Calculated properties

When L12 MnPd3 [Pm-3m] is calculated with PBE (remark: other calculations of this phase find no net moment), the total spin moment is 4.59 μB/formula unit.
We ran r2SCAN on Ni12AgSb3 [P4/mmm] and found that its total spin moment is 1.34 μB/formula unit.
We ran HSE06 on LiMn2IO6 [R3] (remark: another spin order may be lower) and found that its total spin moment is 2.0 μB/formula unit.
We ran r2SCAN on Al2BAs2O8(AsO4) [C2] and found that its total spin moment is 0.00 μB/formula unit.
We ran r2SCAN on α-GaPO4 [P3121] and found that its total spin moment is 0.00 μB/formula unit.
We ran r2SCAN on CsLuMo2O8 [P-3m1] and found that its total spin moment is 0.00 μB/formula unit.
When CuSn2Sb3 [Cc] is calculated with r²SCAN+rVV10, the total spin moment is 0.00 μB/formula unit.
When Fe9Co7 [Pm-3m] is calculated with r2SCAN, the total spin moment is 38.53 μB/formula unit.
We ran r²SCAN+rVV10 on Ca(OH)2·H2O [Pmc2_1] and found that its total spin moment is 0.00 μB/formula unit.
When MnRh2IrS8 [P2/m] is calculated with r2SCAN, the total spin moment is 0.00 μB/formula unit.
We ran r2SCAN on Bi2CdHfO6 [R3] and found that its total spin moment is 0.00 μB/formula unit.
When V5Te8 [C2/m] is calculated with r²SCAN+rVV10, the total spin moment is 9.18 μB/formula unit.
We ran r2SCAN on TaMoCN [Cm] and found that its total spin moment is 0.00 μB/formula unit.
We ran HSE06+D3 on Li2Mg2S3 [P6_3/mmc] and found that its total spin moment is 0.00 μB/formula unit.
When Zr12Co4As13 [P-3m1] is calculated with r2SCAN (remark: the magnetic order is undecided), the total spin moment is 1.27 μB/formula unit.
We ran PBEsol on Mn2PCl [Cm] and found that its total spin moment is 0.00 μB/formula unit.
When ZrHg [P4/mmm] is calculated with rev-vdW-DF2, the total spin moment is 0.00 μB/formula unit.
We ran r2SCAN on KTlGeTe5 [I4/mcm] and found that its total spin moment is 0.00 μB/formula unit.
When Rb3NaLuTaO6 [C2] is calculated with r²SCANh, the total spin moment is 0.00 μB/formula unit.
When perovskite potassium nickel trifluoride is calculated with HSEsol, the total spin moment is 0.00 μB/formula unit.
When In2Si2O7 [Fd-3m] is calculated with r2SCAN, the total spin moment is 0.00 μB/formula unit.
When Nb4NiP [P4/mcc] is calculated with PBE, the total spin moment is 0.00 μB/formula unit.
We ran r2SCAN on Zr7O13(TeO3) [P1] and found that its total spin moment is 0.00 μB/formula unit.
When Sc5GeS5 [C2/m] is calculated with r²SCAN+rVV10, the total spin moment is 0.00 μB/formula unit.